When BaMgO2 (P4/nmm) is calculated with r2SCAN, the energy above hull (E_hull) is 35 meV atom⁻¹, the cohesion energy is 5.19 eV per atom and the mass density is 5.32 g cm⁻³.

When monoclinic Cs3LaY2S6 (C2/m, #12) is calculated with r²SCAN+rVV10, the energy above hull (E_hull) is 8 meV atom⁻¹, the cohesion energy is 4.99 eV per atom and the mass density is 4.21 g cm⁻³.

We ran r²SCAN+rVV10 on orthorhombic RuB2(100) grown on hexagonal BN(0001) (remark: this method failed a lab check: work of separation) and found that its work of separation W_sep is 0.455 J m-2.

When ZnRh2Te4 (Fd-3m) (at 600 K) is calculated with r²SCAN+rVV10, the heat-carrier mean free path (median) is 65 nm, the median v_g of heat-carrying phonons is 2.0 km/s and the median phonon lifetime (heat-carrying modes) is 27 ps.

When trigonal Sr3CuTe2O9 (P-3m1, #164) is calculated with r2SCAN (remark: metallic, and in good metals electrons carry most of the heat), the Pugh's ductility index (B/G) is 3.17, the speed of sound (longitudinal) is 5.57 km/s, the sound velocity v_T (shear mode) is 2.63 km/s, the Debye-averaged speed of sound is 2.96 km/s, the Debye temperature T_D is 371 K and the minimum lattice thermal conductivity is 1.1 W/m-K.

When monoclinic Nd4B4O11F2 (C2/c, #15) is calculated with r2SCAN, the E_f is -3.39 eV per atom.

We ran PET-MAD-S 1.6 (machine-learned potential) on epsilon1-Cu3Ge (Pmmn, #59) and found that its cell volume per atom is 12.3 Å³ per atom.

When tetragonal Ga2Se3 (I4_1md, #109) is calculated with at 0 K, r²SCAN, the maximum clamped Pockels coefficient r^S is 1.78 pm/V, the maximum clamped n³r/ε (ε along the applied field) is 2.95 pm/V and the clamped n³r along the optimal direction is 21.4 pm/V.

We ran r²SCAN with HSE06 band edges on BP(110) covered by Zn (remark: this method failed a lab check: a barrier's change between two contacts on one III–V crystal; this method failed a lab check: a barrier's change between two nitrides or other such compounds on Si or Ge) and found that its barrier height Φ_Bn is 1.47 eV and its barrier height Φ_Bp is 0.48 eV.

We ran r²SCAN with HSE06 band edges on a vacant W site (Va_W) in monoclinic Sr3W2O9 (C2/c, #15) (remark: further charges may be stable) and found that its (-/2-) level relative to the valence band maximum is 2.60 eV, its (-/2-) level's depth below the conduction band minimum is 1.70 eV, its (2-/4-) level relative to the valence band maximum is 3.10 eV, its (2-/4-) level's depth below the conduction band minimum is 1.19 eV, its (4-/6-) level relative to the valence band maximum is 3.11 eV and its (4-/6-) level's depth below the conduction band minimum is 1.19 eV.

We ran r2SCAN on monoclinic Mg2ZnO3 (Cc, #9) (+2.4% biaxial strain parallel to (001)) and found that its lowest q = 0 optical phonon frequency ν_opt (minus sign if imaginary) is 125.1 cm⁻¹, its average high-frequency dielectric constant is 3.242 and its n_∞ (orientational average) is 1.801.

When the trirutile ZnSb2O6(101)/trigonal SiO2(10-10) heterojunction is calculated with r²SCAN+rVV10 with HSE06 band edges, the valence band offset ΔE_v (positive if lower in SiO2) is 0.62 eV and the conduction band offset ΔE_c (positive if lower in SiO2) is -4.44 eV.

We ran HSE06 + SOC on mobile electrons in monoclinic Zn(N3)2 (P2_1/c, #14) (remark: The electrons are so heavy that they may hop rather than move in bands, which the calculation assumes) and found that its thermopower at 300 K for a doping level of 1e+18 cm⁻³ is -720 μV K⁻¹, its thermopower at 300 K for a doping level of 1e+19 cm⁻³ is -521 μV K⁻¹, its thermopower at 300 K for a doping level of 1e+20 cm⁻³ is -322 μV K⁻¹ and its thermopower at 300 K for a doping level of 1e+21 cm⁻³ is -118 μV K⁻¹.

We ran r²SCAN+rVV10 on orthorhombic LiC(011) grown on rhombohedral RhF3(01-12) and found that its work of separation W_sep is 2.07 J m-2, its shortest interfacial contact distance is 1.75 Å and its interfacial dipole energy is -3.52 eV.

When a vacant Cu site (Va_Cu) in tetragonal CuGa2AsTe2 (I-4m2, #119) is calculated with r²SCAN+rVV10 with HSE06 band edges, the acceptor ionization energy (0/-) is 0.03 eV and the (0/-) level's depth below the conduction band minimum is 0.91 eV.

We ran r²SCAN with HSE06 band edges on Si on the Al site (Si_Al) in B3 AlAs (in the growth limit that most favours this defect) (remark: further charges may be stable) and found that its ΔE_f(q = +1) with the Fermi energy at the VBM is -0.72 eV and its ΔE_f(q = -1) with the Fermi energy at the VBM is 3.56 eV.